Computed values

r²SCAN shifted to the HSE06 gap predicts that LaMoN3 (P2_1/m, monoclinic) has a static index of refraction (electronic only) of 2.65, an electronic dielectric constant of 7.01, a RI at 589 nm of 2.88, a Δn (long-wavelength limit) of 0.145, a 589 nm birefringence of 0.167 and an optical absorption edge at 1 μm⁻¹ (direct transitions only) of 2.40 eV.
r²SCAN0 gives boron subphosphide (R-3m, rhombohedral) an a-axis lattice constant of 5.960 angstrom and a lattice parameter c of 11.781 angstrom. In experiments on it, a = 5.984, c = 11.85 Å (rhombohedral).
TASK gives L10 VRh a calculated bandgap energy of 0.00 eV.
r2SCAN gives the FeCuO3 (0001) surface (R-3, rhombohedral) (18.2 Å thin film) (remark: not the ground state) an average nearest-neighbor distance of 1.862 angstrom, a vertical distance between the film's topmost and bottommost nuclei of 16.66 angstrom and a shortest interatomic distance d_min of 1.824 angstrom.
r²SCAN+U gives CeMo3(BO3)4 (R32, rhombohedral) a magnetic moment per atom of 0.00 μ_B/atom.
r2SCAN gives La2Si3 (Cmcm, orthorhombic) a La 5d orbital occupancy per atom of 2.3, a centre of gravity of the occupied La 5d states with respect to the Fermi energy of -2.20 eV, a La 4f orbital occupancy per atom of 0.2, a centre of gravity of the occupied La 4f states with respect to the Fermi energy of -1.54 eV, a Si 3p orbital occupancy per atom of 2.8 and a centre of gravity of the occupied Si 3p states with respect to the Fermi energy of -3.53 eV.
r2SCAN predicts that Au6AlGe2 (C2/m, monoclinic) has a principal EFG component Vzz at the Al site of 1.93 ×10²¹ V/m², an Al quadrupolar asymmetry parameter ηQ of 0.42, a magnitude of e²qQ/h at the Al site of 6.83 MHz, a highest NQR transition frequency for Al of 1.99 MHz, a principal EFG component Vzz at the Ge site of -5.88 ×10²¹ V/m² and a Ge quadrupolar asymmetry parameter ηQ of 0.85.
r2SCAN gives SrGaNbO5 (C2/c) an energy above the hull (EAH) of 9 meV/atom, a cohesive energy (E_coh) of 6.00 eV per atom and a volumetric mass density of 5.02 g/cc.
r2SCAN gives Mg6AgIn2 (P-62m, hexagonal) a (ρλ)_max (worst transport axis) of 17.7 ×10⁻¹⁶ Ω m².
r2SCAN gives the Mg3Mo2Al18 (110) surface (Fd-3m, cubic) (Mg2MoAl4 termination above 3 Al) an E_vac − EF of 4.17 eV.
r²SCAN+rVV10 predicts that K2BaCeSe4 (P2/m, monoclinic) has an energy above the hull (EAH) of 32 meV/atom, a cohesive energy (E_coh) of 4.28 eV per atom and a volumetric mass density of 4.26 g/cc.
r²SCAN + SOC predicts that n-type carriers in BaYAuTeSe2 (Cmcm, orthorhombic) (remark: The undoped crystal's own electrons and holes change the coefficient by 10 μV/K or more up to 10¹⁸ per cm³ at 900 K, and the second set's often at heavier doping and lower temperature too. Those values hang on the gap, and on giving electrons and holes the same relaxation time. r2SCAN usually makes a gap too narrow. HSE06 gives these bands a gap of 1.43 eV) has a thermopower at 600 K for a doping level of 1e+18 cm⁻³ of -614 μV/K, a thermopower at 600 K for a doping level of 1e+19 cm⁻³ of -416 μV/K, a thermopower at 600 K for a doping level of 1e+20 cm⁻³ of -223 μV/K and a thermopower at 600 K for a doping level of 1e+21 cm⁻³ of -65 μV/K.